DFT results

Task: estimate the SevenNet-l3i5 (machine-learned potential) result for KTe in Pbam.
Answer: volume of the unit cell 302.1 Å³, number of atoms in the cell 8 and volume per atom 37.76 Å³

Q: What does r2SCAN meta-GGA give for CaGaAsF in R-3m?
A: The volume of the conventional unit cell (hexagonal axes) is 464.9 Å³ and the number of atoms in the cell is 24.

Q: What does r2SCAN+rVV10 give for La3Cu4Ge4 in Immm?
A: The conventional cell volume (Z = 2) is 439.6 Å³.

Task: estimate the r2SCAN meta-GGA result for Ti4Ni2O in Fd-3m.
Answer: unit-cell volume 1437 Å³ and number of formula units Z 16

Q: What does r2SCAN meta-GGA give for Ti3CuN in P63/mmc?
A: The volume of the conventional unit cell (Z = 2) is 133.1 Å³ and the volume per atom is 13.31 Å³.

Task: estimate the DFT (PBEsol) result for HfVSe4 in Cmmm.
Answer: cell volume (12 atoms) 275.1 Å³

Q: What does DFT (PBEsol) give for Pt2Ge in P63/mmc?
A: The cell volume V (Z = 2) is 91.75 Å³.

Q: What does r2SCAN meta-GGA give for Cs4Zn4As3P in Imm2?
A: The unit-cell volume is 723.4 Å³, the number of formula units Z is 2 and the volume per atom is 30.14 Å³.

Q: What does DFT (PBE) give for CsTl in I4/mmm?
A: The unit-cell volume (Z = 12) is 1466 Å³.

Q: What does r2SCAN meta-GGA give for La6UO12 in R-3?
A: The volume of the conventional unit cell (hexagonal axes) is 950.2 Å³, the number of atoms in the cell is 57 and the volume per atom is 16.67 Å³.

Q: What does r2SCAN+rVV10 give for Na5MgSnSb in Pmmn?
A: The conventional cell volume is 449.0 Å³ and the number of atoms in the cell is 16.

Q: What does r2SCAN+rVV10 give for Li2BeI4 in I-42m?
A: The volume of the conventional unit cell is 460.3 Å³ and the number of formula units Z is 2.

Q: What does DFT (PBE) give for GdNi2B2C in I4/mmm?
A: The cell volume is 132.5 Å³ and the number of formula units Z is 2.

Task: estimate the r2SCAN meta-GGA result for Ti2CuH2 in I4/mmm.
Answer: unit-cell volume 99.80 Å³, number of atoms in the cell 10 and volume per atom 9.980 Å³

Task: estimate the r2SCAN meta-GGA result for CrSBr in P42/mmc.
Answer: unit cell volume (Z = 4) 260.8 Å³ and volume per atom 21.73 Å³

Task: estimate the PET-OMAD-S (machine-learned potential) result for WVO4 in Cmmm.
Answer: conventional cell volume 123.2 Å³ and number of formula units Z 2

Q: What does EAM (force field) give for Co3PtAl4 in Im-3m?
A: The volume of the conventional unit cell is 213.1 Å³ and the number of atoms in the cell is 16.

Task: estimate the r2SCAN meta-GGA result for NbOF in P4/mmm.
Answer: volume of the unit cell 276.7 Å³ and number of atoms in the cell 18

Task: estimate the r2SCAN+D3 result for CeRh3 in Pm-3m.
Answer: conventional cell volume 64.52 Å³, number of atoms in the cell 4 and volume per atom 16.13 Å³

Q: What does DFT (PBEsol) give for Cu3Ag in Cmmm?
A: The unit cell volume is 102.2 Å³ and the number of atoms in the cell is 8.

Task: estimate the HSE06 hybrid DFT result for BaSrPdGa in R3m.
Answer: volume of the conventional unit cell (hexagonal axes, 12 atoms) 445.4 Å³

Task: estimate the SOGGA result for ordered LaTe0.5Se0.25S0.25 in P2/m.
Answer: unit cell volume (8 atoms) 229.9 Å³

Q: What does r2SCAN meta-GGA give for Rb3AlH6 in Fm-3m?
A: The unit-cell volume is 682.7 Å³ and the number of atoms in the cell is 40.

Q: What does r2SCAN meta-GGA give for NaMoRe2O6 in P-1?
A: The volume of the conventional unit cell is 660.6 Å³ and the number of formula units Z is 6.